[r2SCAN+rVV10] TiVGe (space group I4/mmm): volume of the conventional unit cell (12 atoms) = 178.2 Å³
[r2SCAN+rVV10] Cd3SeS2 (space group Fdd2): unit cell volume (96 atoms) = 2506 Å³
[PBE+U] Sr2MnSn2O7 (space group P-421m): cell volume V (24 atoms) = 424.6 Å³
[vdW-DF3-opt1] nickel selenide Ni2Se3 (space group R-3c): unit cell volume (hexagonal axes, Z = 6) = 510.2 Å³
[MACE-MPA-0 (machine-learned potential)] MnCu2 (space group P-3m1): volume of the conventional unit cell (3 atoms) = 37.56 Å³
[PBEsol] BaSrHfTiO6 (space group F-43m): volume of the unit cell (40 atoms) = 522.1 Å³
[RPBE] intermetallic AuLi (space group P63/mmc): unit cell volume (Z = 2) = 76.41 Å³, volume per atom = 19.10 Å³
[PBEsol] α-titanium (space group P63/mmc): cell volume V (2 atoms) = 33.45 Å³
[revPBE+D3] rhombohedral perovskite lanthanum aluminum oxide: volume of the unit cell (hexagonal axes, 30 atoms) = 327.0 Å³
[r2SCAN] intermetallic Sc5Pd4Cu (space group P4/mmm): unit cell volume = 176.9 Å³, number of atoms in the cell = 10
[PBE] Ge3As4 (space group P63/m): cell volume (Z = 2) = 389.3 Å³
[r2SCAN] SrPtCuZn (space group R3m): cell volume (hexagonal axes) = 257.3 Å³, number of atoms in the cell = 12